{"compound": "Mg3Rh2PdSn3", "space_group": "No. 189", "method": "r2SCAN meta-GGA", "resistivity times mean free path along worst axis [×10⁻¹⁶ Ω m²]": 29.6}
{"compound": "Ca3Pt8Sb", "space_group": "R3m", "method": "r2SCAN meta-GGA", "resistivity times mean free path along worst axis [×10⁻¹⁶ Ω m²]": 28.2}
{"compound": "BaEuPBr", "space_group": "R3m", "method": "r2SCAN+rVV10", "resistivity times mean free path along worst axis [×10⁻¹⁶ Ω m²]": 310, "spin polarisation of current [%]": 85}
{"compound": "Fe3Ir", "space_group": "No. 166", "method": "r2SCAN meta-GGA", "resistivity times mean free path along worst axis [×10⁻¹⁶ Ω m²]": 13.4, "spin polarisation of current [%]": 42}
{"compound": "MgIr2Si2", "space_group": "P4/nmm", "method": "r2SCAN meta-GGA", "resistivity times mean free path along worst axis [×10⁻¹⁶ Ω m²]": 37.4}
{"compound": "Ca4PdGa3", "space_group": "Pmm2", "method": "r2SCAN meta-GGA", "resistivity times mean free path along worst axis [×10⁻¹⁶ Ω m²]": 57.9}
{"compound": "Sr2NiZn4Ga3", "space_group": "No. 115", "method": "r2SCAN meta-GGA", "resistivity times mean free path along worst axis [×10⁻¹⁶ Ω m²]": 30.1}
{"compound": "TiTa2O6", "space_group": "No. 12", "method": "r2SCAN+U", "resistivity times mean free path along worst axis [×10⁻¹⁶ Ω m²]": 89.8}
{"compound": "Pt", "space_group": "No. 194", "method": "r2SCAN meta-GGA", "resistivity times mean free path along worst axis [×10⁻¹⁶ Ω m²]": 9.12}
{"compound": "VAuGa", "space_group": "No. 11", "method": "r2SCAN meta-GGA", "resistivity times mean free path along worst axis [×10⁻¹⁶ Ω m²]": 45.6}
{"compound": "La2Pt4Ga3Sn", "space_group": "No. 115", "method": "r2SCAN meta-GGA", "resistivity times mean free path along worst axis [×10⁻¹⁶ Ω m²]": 37.0}
{"compound": "V2CSe2", "space_group": "No. 166", "method": "r2SCAN+rVV10", "resistivity times mean free path along worst axis [×10⁻¹⁶ Ω m²]": 266}
{"compound": "V4CrFe", "space_group": "No. 123", "method": "r2SCAN meta-GGA", "resistivity times mean free path along worst axis [×10⁻¹⁶ Ω m²]": 16.7, "spin polarisation of current [%]": 3}
{"compound": "TiTaCo", "space_group": "No. 70", "method": "r2SCAN meta-GGA", "resistivity times mean free path along worst axis [×10⁻¹⁶ Ω m²]": 19.0, "spin polarisation of current [%]": 11}
{"compound": "Tl2AgCuF8", "space_group": "P-1", "method": "r2SCAN+U", "resistivity times mean free path along worst axis [×10⁻¹⁶ Ω m²]": 255}
{"compound": "Hf5PdZn4", "space_group": "No. 123", "method": "r2SCAN meta-GGA", "resistivity times mean free path along worst axis [×10⁻¹⁶ Ω m²]": 73.2}
{"compound": "Sr3Co2TiO9", "space_group": "C2", "method": "r2SCAN+U", "resistivity times mean free path along worst axis [×10⁻¹⁶ Ω m²]": 208, "spin polarisation of current [%]": 78}
{"compound": "TiTa2Se2S4", "space_group": "No. 156", "method": "r2SCAN+rVV10", "resistivity times mean free path along worst axis [×10⁻¹⁶ Ω m²]": 794, "spin polarisation of current [%]": 22}
{"compound": "LaSnSb2", "space_group": "No. 129", "method": "r2SCAN+rVV10", "resistivity times mean free path along worst axis [×10⁻¹⁶ Ω m²]": 30.2}
{"compound": "La2CoNi3P4", "space_group": "P-4m2", "method": "r2SCAN meta-GGA", "resistivity times mean free path along worst axis [×10⁻¹⁶ Ω m²]": 43.9, "spin polarisation of current [%]": 28}
{"compound": "La8SiTe4S3", "space_group": "R-3m", "method": "r2SCAN+rVV10", "resistivity times mean free path along worst axis [×10⁻¹⁶ Ω m²]": 51.8}
{"compound": "Y2IrPdSi4", "space_group": "No. 38", "method": "r2SCAN meta-GGA", "resistivity times mean free path along worst axis [×10⁻¹⁶ Ω m²]": 45.0}
{"compound": "Ba2Au4InBi3", "space_group": "P-4m2", "method": "r2SCAN+rVV10", "resistivity times mean free path along worst axis [×10⁻¹⁶ Ω m²]": 64.5}
{"compound": "CaIn2Sb", "space_group": "No. 119", "method": "r2SCAN+rVV10", "resistivity times mean free path along worst axis [×10⁻¹⁶ Ω m²]": 20.2}